formula & case & functional & net spin moment at charge +1 [μB] & net spin moment at charge 0 [μB] \\
\hline
cuprite (cuprous oxide) & magnesium dopant on a copper site (Mg_Cu) & HSE06 & 0 & 1 \\